Calculated properties

PET-OMat-S (machine-learned potential) predicts that Hg2Cd4SeTe5 [P3m1] has a lowest zone-center optical phonon frequency (negative if imaginary) of 16.24 cm⁻¹, a Tr(κL)/3 at room temperature of 1.496 W/m-K, a κ_lat ⊥ c at room temperature of 1.483 W/m-K, a lattice contribution to the c-axis thermal conductivity at room temperature of 1.521 W/m-K and an average lattice thermal conductivity of the isotopically pure crystal at room temperature of 1.504 W/m-K.
HSE06 gives C11H11N3S2 [P-1] a calculated smallest direct gap of 3.76 eV and a calculated band gap with SOC of 3.68 eV.
r²SCAN predicts that L12 Ni3Ge has a net spin moment of 0.00 μB/atom.
r2SCAN+U gives MgV2O2F6 [C2] a saturation magnetisation μ_0M_s of 0.17 T.
vdW-DF-cx predicts that Mg substituting for As in Cu3AsS4 [P-43m] (1 in 4) (remark: doubtful: it includes the strain energy of another functional's geometry) has a ΔE_sub of -2.19 eV.
r²SCAN gives Ta2AlB [P63/mmc] a first-neighbor distance r(Ta–B) of 2.22 Å and a first-neighbor distance r(Ta–Al) of 2.86 Å.
r²SCAN predicts that SrCa2As2P [Amm2] has a D_calc of 3.561 g/cc, an average nearest-neighbour interatomic distance of 2.722 Å, a lattice constant a of 5.988 Å, a unit-cell parameter b of 13.68 Å, a lattice parameter c of 7.937 Å and a mean separation ⟨d⟩ between calcium and its 6 closest neighbors of 3.029 Å.
r²SCAN predicts that MoPd6Pt2 [C2/m] has a plasma frequency of 3.66 eV, a square root of the mean-square Fermi velocity of 3.16 ×10⁵ m/s, a product of electrical resistivity ρ and carrier mean free path λ of 13.0 ×10⁻¹⁶ Ω m², a ħω_p,min of 3.20 eV, an ωp,max of 4.02 eV and a best-axis ρλ of 11.2 ×10⁻¹⁶ Ω m².